First-principles data

| formula | space group | functional | result |
|---|---|---|---|
| Tc2HfSb | Fm-3m | r²SCAN+rVV10 | volume of the unit cell (Z = 4) 266.1 Å³; volume per atom 16.63 Å³ |
| AlAgSiSe4 | I-4 | SCAN | unit cell volume (14 atoms) 342.7 Å³ |
| Si6Sn2CGe3 | Fmm2 | GGA-PBEsol | volume of the conventional unit cell (48 atoms) 1031 Å³ |
| BaSrCa2Sn2 | Pmn21 | HSE | unit cell volume 441.9 Å³; number of formula units Z 2 |
| TlGd | P4/mmm | r²SCAN | conventional cell volume (Z = 1) 54.84 Å³ |
| Mn2WV2 | R-3m | r²SCAN | volume of the unit cell (hexagonal axes) 188.5 Å³; number of formula units Z 3 |
| Fe2Lu5B2C5 | Cmmm | GGA-PBE | unit cell volume 373.2 Å³; number of formula units Z 2; volume per atom 13.33 Å³ |
| Ge2Sb2Te5 (GST) | Cm | GGA-PBEsol | volume of the conventional unit cell 534.5 Å³; number of formula units Z 2 |
| ZnHgCd2Se4 | I-4 | sX-LDA | cell volume V 425.8 Å³; number of atoms in the cell 16 |
| GaAuZr | F-43m | r²SCAN | volume of the conventional unit cell 245.8 Å³; number of formula units Z 4; volume per atom 20.48 Å³ |
| GaLaBr6 | P2 | HSE | volume of the unit cell (Z = 1) 298.3 Å³ |
| AlGa4As5 | I-4 | MACE-MPA-0 (machine-learned potential) | cell volume 471.6 Å³; number of formula units Z 2 |
| Os2La | P6_3/mmc | r²SCAN+D3 | conventional cell volume (Z = 4) 227.3 Å³; volume per atom 18.94 Å³ |
| TaHfSr2O6 | P4/mmm | r²SCAN+rVV10 | conventional cell volume 134.1 Å³; number of atoms in the cell 10 |
| SiSe2 (silicon diselenide) | C222_1 | PET-OMat-S (machine-learned potential) | conventional cell volume (Z = 8) 717.8 Å³ |
| kesterite CZTSe | - | r²SCAN | unit-cell volume 369.4 Å³; number of formula units Z 2 |
| Au2PCl | R3m | PBEsol+D4 | unit cell volume (hexagonal axes, 12 atoms) 251.4 Å³ |
| VTaSe5 | I4mm | SevenNet-0 (machine-learned potential) | unit cell volume (14 atoms) 539.0 Å³; volume per atom 38.50 Å³ |
| Ga2InZnSr | C2 | r²SCAN | unit cell volume 222.6 Å³; number of formula units Z 2 |
| Ru3ScZr2P3 | Amm2 | MACE-MPA-0 (machine-learned potential) | unit cell volume (18 atoms) 275.4 Å³; volume per atom 15.30 Å³ |
| Ta2Ni2Pt | I4/mmm | r²SCAN | unit-cell volume 145.2 Å³; number of formula units Z 2; volume per atom 14.52 Å³ |
| Ga2Co3Mn3 | Pmmm | r²SCAN | unit cell volume 102.1 Å³; number of atoms in the cell 8 |
| Hf4C3N | Pm-3m | PET-OMat-S (machine-learned potential) | unit-cell volume (Z = 1) 98.44 Å³; volume per atom 12.31 Å³ |
| Ra2HoBiO6 | Fm-3m | r²SCAN | volume of the conventional unit cell 650.0 Å³; number of atoms in the cell 40; volume per atom 16.25 Å³ |